Tl3VS4 (space group I-43m)
functional: r2SCAN+rVV10
band centre from the valence band top (filled shells, S 3p): -1.58 eV

Hf11N12 (space group P-1), (2-30) surface
functional: r²SCAN
work function: 2.1 eV

Rb2AcYS4 (space group P2/m)
functional: GGA-PBEsol
mean electronic relative permittivity: 4.779
long-wavelength refractive index (mean over directions): 2.186

YbPd2 (space group Fd-3m)
functional: TPSS
remark: doubtful: it includes the strain energy of another functional's geometry
formation energy: -0.8 eV/atom

rhombohedral BaTiO3 (space group R3m), holes
functional: r2SCAN + SOC
Seebeck coefficient at 600 K (doping 1e+18 per cm³): 820 μV/K
Seebeck coefficient at 600 K (doping 1e+19 per cm³): 621 μV/K
Seebeck coefficient at 600 K (doping 1e+20 per cm³): 423 μV/K
Seebeck coefficient at 600 K (doping 1e+21 per cm³): 227 μV/K

Sc2NiAs2 (space group P63mc)
functional: r²SCAN
formation energy: -1.3 eV/atom

V2RuN (space group P63/mmc)
functional: r²SCAN
states at the Fermi level per eV per atom of its element (V 3d): 0.71
states at the Fermi level per eV per atom of its element (Ru 4d): 0.70
states at the Fermi level per eV per atom of its element (N 2p): 0.045

Cs2NaTl3Br6 (space group C2/m)
functional: r2SCAN+rVV10
volume: 38 Å³/atom

Zr6RuTe2 (space group P-62m)
functional: PBEsol + SOC
highest phonon energy: 29 meV

Li2Mg2PdCuSn2 (space group P-4m2)
functional: r²SCAN
interband ε2 (3 eV): 28
interband ε2 (5 eV): 5.8

BaNiN3 (space group C2/m)
functional: r2SCAN + SOC
remark: The undoped crystal's own electrons and holes change the coefficient by 10 μV/K or more up to 10¹⁹ per cm³ at 600 K and up to 10²⁰ at 900 K, and the second set's often at heavier doping and lower temperature too. Those values, of which some even have their sign reversed, hang on the gap, and on giving electrons and holes the same relaxation time. r2SCAN usually makes a gap too narrow. HSE06 gives these bands a gap of 1.66 eV; The holes are so heavy that they may hop rather than move in bands, which the calculation assumes
undoped conductivity over relaxation time (best conducting, 300 K): 8.6e-05 ×10¹⁸ per Ω m s
undoped conductivity over relaxation time (best conducting, 600 K): 0.050 ×10¹⁸ per Ω m s
undoped conductivity over relaxation time (best conducting, 900 K): 0.43 ×10¹⁸ per Ω m s
undoped conductivity over relaxation time (second, 300 K): 7.5e-05 ×10¹⁸ per Ω m s
undoped conductivity over relaxation time (second, 600 K): 0.044 ×10¹⁸ per Ω m s
undoped conductivity over relaxation time (second, 900 K): 0.34 ×10¹⁸ per Ω m s

Au2P2TeSe3 (space group P1)
functional: rVV10
lowest optical phonon at the zone centre (negative if imaginary): 46.62 cm⁻¹

Mn2CrSe3S (space group Cm), T = 600 K
functional: r²SCAN
remark: metallic, and in good metals electrons carry most of the heat; the lattice part leaves out scattering by electrons, so may be too high
lattice thermal conductivity within one 100 nm grain (a): 0.80 W/(m K)
lattice thermal conductivity within one 100 nm grain (b): 1.2 W/(m K)
lattice thermal conductivity within one 100 nm grain (c): 0.86 W/(m K)

Hf2Rh3Sn2 (space group R3m)
functional: r²SCAN
resistivity times mean free path along worst axis: 39.8 ×10⁻¹⁶ Ω m²
spin polarisation of current: 100 %

Zr6P2S (space group C2/m)
functional: r²SCAN
shear modulus: 66.3 GPa
Young's modulus: 170 GPa
Poisson ratio: 0.28
density: 6.09 g/cm³
hydrostatic bulk modulus: 130 GPa
universal anisotropy index: 1.0

(010) PtZn4 surface (space group Cm)
functional: r²SCAN
surface energy: 1.1 J/m2